[r²SCAN] tetragonal W4Mo3Cr intermetallic (space group P4/mmm, #123): interband contribution to ε_2 at 3 eV = 23, interband contribution to ε_2 at 5 eV = 23
[r2SCAN+rVV10] monoclinic Ag3ZrBr2Cl6 (space group C2/m, #12): interband contribution to ε_2 at 0.5 eV = 3.5, interband contribution to ε_2 at 0.75 eV = 2.8, interband contribution to ε_2 at 1 eV = 1.0, interband contribution to ε_2 at 1.25 eV = 1.7, interband contribution to ε_2 at 1.5 eV = 1.2, interband contribution to ε_2 at 2 eV = 0.36
[r²SCAN] Sc2AuAs (space group Cmcm): interband contribution to ε_2 at 0.5 eV = 37, interband contribution to ε_2 at 0.75 eV = 17, interband contribution to ε_2 at 1 eV = 11, interband contribution to ε_2 at 1.25 eV = 10, interband contribution to ε_2 at 1.5 eV = 13, interband contribution to ε_2 at 2 eV = 15
[r²SCAN] tetragonal Y4RuAg3 intermetallic (space group P4/mmm, #123): interband contribution to ε_2 at 0.5 eV = 58, interband contribution to ε_2 at 0.75 eV = 34, interband contribution to ε_2 at 1 eV = 22, interband contribution to ε_2 at 1.25 eV = 15, interband contribution to ε_2 at 1.5 eV = 12, interband contribution to ε_2 at 2 eV = 12
[r²SCAN] Ca3Au3Al8 (space group C2/m): interband contribution to ε_2 at 3 eV = 15, interband contribution to ε_2 at 5 eV = 4.7
[r²SCAN] Ti2Nb2VB6 (space group Cmmm): interband contribution to ε_2 at 3 eV = 15, interband contribution to ε_2 at 5 eV = 11
[r²SCAN] orthorhombic barium iridium phosphide (BaIrP) (space group Cmce, #64): interband contribution to ε_2 at 3 eV = 7.5, interband contribution to ε_2 at 5 eV = 7.1
[r²SCAN] SrGaGe (space group P-6m2): interband contribution to ε_2 at 3 eV = 10, interband contribution to ε_2 at 5 eV = 6.4